We ran r2SCAN+U on rock-salt MnO (#225) (absolute temperature 300 K) and found that its phonon frequency at which cumulative κ$_{lat}$ reaches 50% of the total is 75 cm^-1 and its phonon frequency at which cumulative κ$_{lat}$ reaches 90% of the total is 239 cm^-1.
When Nb$_{6}$PtC$_{4}$ (#63) is calculated with DFT (r2SCAN), the unscreened free-electron (Drude) plasma energy is 3.30 eV, the smallest eigenvalue of the unscreened plasma frequency tensor is 2.36 eV, the lowest plasmon energy is 21.58 eV, the solar absorptance of an opaque sample is 41 %, the luminous transmittance of a 10 nm thick film is 22 % and the spectral extent of optical hyperbolicity is 0.00 eV.
We ran PBEsol+SOC on Y$_{3}$Ir$_{2}$AuIn$_{3}$ (#189) and found that its Δ$_{SC}$ is 0.15 meV, its relative variation of the superconducting energy gap Δ is 28 %, its London penetration depth λ$_{L}$ is 72 nm, its coherence length in the superconducting state is 310 nm, its electronic specific heat coefficient γ including electron-phonon enhancement is 25 mJ/(K² mol of formula units) and its N(E$_{F}$) for both spins is 0.77 per eV per atom.
We ran DFT (r2SCAN) on LaPt$_{2}$Zn$_{5}$ (#71) and found that its color coordinate L* is 86, its colour parameter a* is -1, its CIELAB b* is 7 and its C* value in CIELAB color space is 7.
We ran DFT (r2SCAN) on V$_{3}$Mo$_{2}$Al (#123) and found that its net magnetization is 0.00 Bohr magnetons per atom.
We ran DFT (r2SCAN) on Sr$_{2}$RhZrO$_{6}$ (#225) and found that its g(E$_{F}$) is 0.32 per eV per atom.
When Sc$_{8}$RuSn$_{2}$ (#71) is calculated with DFT (r2SCAN), the plasma energy ħω_p is 2.23 eV, the Fermi-surface rms average of v$_{F}$ is 2.38 ×10⁵ m/s, the ρ·λ is 25.8 ×10⁻¹⁶ Ω m², the smallest intraband plasma frequency is 1.88 eV, the Drude plasma energy (maximum over directions) is 2.73 eV and the resistivity–mean free path product along the best axis is 18.1 ×10⁻¹⁶ Ω m².
We ran DFT (r2SCAN) on Zr$_{2}$CP (#166) and found that its calculated electronic band gap is 0.00 eV.
When Zr4MoGe3 (P-31m) (spin-orbit: if heavy) is calculated with DFT (r2SCAN), the electrical resistivity of a square nanowire 8 nm wide at 300 K (r2SCAN, with any SOC correction) is 91.8 μΩ-cm.
When La2NCl2F (Ibam) is calculated with DFT (r2SCAN), the energy above the hull (EAH) is 0.0 meV per atom, the cohesive energy per atom is 5.65 eV atom⁻¹ and the density is 5.19 g cm⁻³.
We ran r2SCAN+U on Li2V18O39 (C2/m) and found that its net magnetization is 0.24 Bohr magnetons per atom.
When Ba$_{2}$RhN$_{2}$ (#139) is calculated with DFT (r2SCAN), the maximum ρλ over the transport axes is 48.8 ×10⁻¹⁶ Ω m² and the current spin polarization is 100 %.
When Ni$_{2}$PtZn (#119) is calculated with DFT (r2SCAN), the μ_0M_s is 0.35 T and the spin polarization of the density of states at the Fermi level is -62 %.
We ran r2SCAN+U on TlUF$_{5}$ (#14) and found that its N$_{v}$ at 300 K is 9.5e+20 cm^-3, its energy offset ΔE to the next same-spin valence band is 0.00 eV and its energy spacing ΔE between the α- and β-spin valence-band tops is 2.16 eV.
When BaMg3GeN4 (Cm) is calculated with DFT (r2SCAN), the C$_{11}$ is 195 GPa, the C$_{12}$ is 75.6 GPa, the C$_{13}$ is 66.9 GPa, the C$_{22}$ is 222 GPa, the C$_{23}$ is 65.6 GPa and the C$_{33}$ is 189 GPa.
We ran hybrid DFT (HSE06) on TiV7O12 (P1) and found that its calculated electronic band gap is 1.07 eV.